Computed values

orthorhombic CrMn3Ni2 (Amm2, orthorhombic) by MACE-MPA-0 (machine-learned potential) (remark: doubtful: the cell and its end members may not have kept one structure) → ΔE_mix vs. Amm2 CrNi5 and Amm2 CrMn5 0.461 meV per atom